crystal; space group; theory; result
Zn3HgSSe3; Pm; DFT (PBEsol); "unit cell volume 184.6 Å³; number of formula units Z 1; volume per atom 23.07 Å³"
ScNbFeSiGe; Cm; DFT (r2SCAN); "unit cell volume (20 atoms) 311.8 Å³; volume per atom 15.59 Å³"
LiBa7Ca8O16; P1; r²SCAN0; "unit cell volume 554.9 Å³; number of atoms in the cell 32"
YWN3; C2/c; hybrid DFT (HSE06); "unit cell volume 609.6 Å³; number of formula units Z 8"
KGe6; Cmcm; DFT (r2SCAN); unit cell volume (Z = 4) 647.7 Å³
HgZn2S3; P3m1; DFT (PBEsol); unit cell volume (Z = 1) 127.0 Å³
LuMoO4; C2/c; DFT (r2SCAN); "unit cell volume (24 atoms) 281.3 Å³; volume per atom 11.72 Å³"
MgCa4O5; I4/m; DFT (PBEsol); "unit cell volume (20 atoms) 255.4 Å³; volume per atom 12.77 Å³"
NbRu2Zn; Fm-3m; vdW-DF2; "unit cell volume (16 atoms) 254.2 Å³; volume per atom 15.89 Å³"
Ta4Pd5Au; Cmmm; MS0; "unit cell volume 314.5 Å³; number of atoms in the cell 20"
NiTiMoO6; P-31c; r²SCAN+U; unit cell volume (18 atoms) 184.1 Å³
rhombohedral BiI3; R-3; r²SCAN+rVV10; unit cell volume (hexagonal axes, Z = 6) 1030 Å³
NbWMoNi; F-43m; DFT (LDA); "unit cell volume 233.6 Å³; number of formula units Z 4"
Li8HfO6; R-3; PET-OMAD-S (machine-learned potential); "unit cell volume (hexagonal axes, 45 atoms) 393.1 Å³; volume per atom 8.735 Å³"
CdBiS2Cl; C2/m; r²SCAN+D3(BJ); unit cell volume (Z = 4) 474.0 Å³
Cs2HgSe2; Pbam; PBE+D3; "unit cell volume 406.6 Å³; number of atoms in the cell 10; volume per atom 40.66 Å³"
GeNH6F; R3m; HSE06+D3; unit cell volume (hexagonal axes, 27 atoms) 281.8 Å³
ordered Mg0.25Cd0.75O; Amm2; DFT (r2SCAN); "unit cell volume 253.8 Å³; number of atoms in the cell 16"
ZnMo2O5; P3m1; DFT (r2SCAN); "unit cell volume (64 atoms) 702.7 Å³; volume per atom 10.98 Å³"
LaAsP2; C2/m; PET-OMat-S (machine-learned potential); unit cell volume (Z = 4) 345.1 Å³
GaB2NP2; P3m1; DFT (r2SCAN); "unit cell volume 70.64 Å³; number of atoms in the cell 6"
Ba2ZnAsSb; Cmc21; DFT (PBEsol); "unit cell volume 661.8 Å³; number of atoms in the cell 20"
LiMg4Ru2H13; P63/mmc; DFT (r2SCAN); "unit cell volume (40 atoms) 345.2 Å³; volume per atom 8.630 Å³"
Ca3CoC4; C2/m; HSEsol; unit cell volume (Z = 2) 238.3 Å³
B3AlP4; P-4m2; GFN1-xTB (tight binding); "unit cell volume (8 atoms) 113.1 Å³; volume per atom 14.13 Å³"
LiPbBr3; Cmcm; DFT (r2SCAN); "unit cell volume 534.0 Å³; number of atoms in the cell 20"
AlB2-type HfB2; P6/mmm; DFT (PBEsol); "unit cell volume 29.24 Å³; number of formula units Z 1; volume per atom 9.748 Å³"
Li2HfO3; C2/m; DFT (LDA); unit cell volume (12 atoms) 121.8 Å³
W5Re24; I-43m; DFT (r2SCAN); "unit cell volume 878.1 Å³; number of atoms in the cell 58"
MgCaScIn; F-43m; DFT (PBEsol); unit cell volume (16 atoms) 392.1 Å³
LaCoH6; R-3m; DFT (r2SCAN); unit cell volume (hexagonal axes, Z = 3) 202.4 Å³
KCd2F5; Immm; hybrid DFT (HSE06); "unit cell volume 240.0 Å³; number of formula units Z 2; volume per atom 15.00 Å³"